Simulation summary

1. ScInSe2 (space group R-3m): r²SCAN+rVV10 unit-cell volume (hexagonal axes, Z = 3) 300.1 Å³
2. mercuric sulfide (space group P3_121): PET-OMAD-S (machine-learned potential) unit-cell volume (6 atoms) 122.3 Å³
3. Ba3 Ca1 (space group P4/mmm): r²SCAN unit-cell volume (4 atoms) 238.4 Å³, volume per atom 59.59 Å³
4. gallium orthoniobate (space group P2/c): PBEsol unit-cell volume (Z = 2) 127.2 Å³, volume per atom 10.60 Å³
5. iridium monosilicide (space group P4/nmm): PBEsol unit-cell volume (4 atoms) 54.97 Å³
6. Ag1 Cd1 La1 Sb2 (space group P3m1): PET-OMat-S+D3(BJ) (machine-learned potential) unit-cell volume 138.8 Å³, number of atoms in the cell 5
7. Al2 Mg1 Se4 (space group Pnma): r²SCAN unit-cell volume (28 atoms) 631.7 Å³
8. F6 Li1 Rb1 Zr1 (space group P4/nmm): r²SCAN unit-cell volume 287.3 Å³, number of atoms in the cell 18
9. Ge1 O1 Pt1 (space group Pca2_1): HSE06 unit-cell volume 165.6 Å³, number of atoms in the cell 12
10. zinc silicon nitride (space group P3m1): LDA unit-cell volume 40.61 Å³, number of atoms in the cell 4, volume per atom 10.15 Å³
11. body-centered cubic niobium metal: CHGNet 0.3.0 (machine-learned potential) unit-cell volume (2 atoms) 36.93 Å³, volume per atom 18.46 Å³
12. Ni7 V1 (space group Amm2): r²SCAN unit-cell volume 170.0 Å³, number of formula units Z 2, volume per atom 10.63 Å³
13. Nb6FeAs2 (space group P-62m): SevenNet-0 (machine-learned potential) unit-cell volume 149.8 Å³, number of atoms in the cell 9
14. Cu1 Mg1 O4 Zn2 (space group P3m1): PBEsol unit-cell volume (Z = 1) 93.57 Å³
15. NbWMo4 (space group P-1): PBEsol unit-cell volume 94.28 Å³, number of atoms in the cell 6
16. Ba1 Mn8 P4 (space group C2/m): PBE unit-cell volume 379.9 Å³, number of formula units Z 2